monoclinic SnGeSe4 [C2, monoclinic], -2% uniaxial strain along [100]; HSE; lowest optical phonon frequency at Γ (imaginary shown as negative): 47.88 1/cm
VWO4 [P-1]; r2SCAN+U; critical temperature for antiferromagnetic order: 114 K; TMF: 179 K; Weiss temperature θW: 58 K; energy width of the spin-wave spectrum: 120 meV; maximum magnon velocity: 8.8 km s⁻¹; spin-wave velocity along the slowest direction: 4.5 km s⁻¹
TiCr5Ga2 [P-4m2]; r²SCAN; phonon free energy Fph(50 K): 35 meV per atom; phonon free energy Fph(100 K): 33 meV per atom; phonon free energy Fph(200 K): 18 meV per atom; phonon free energy Fph(298 K): -7 meV per atom; phonon free energy Fph(600 K): -127 meV per atom; phonon free energy Fph(1000 K): -346 meV per atom
monoclinic PdMg11La [C2/m, monoclinic]; r²SCAN; La 5d contribution to N(EF) in states per eV per La atom: 1.58; La 4f contribution to N(EF) in states per eV per La atom: 0.092; Pd 4d contribution to N(EF) in states per eV per Pd atom: 0.14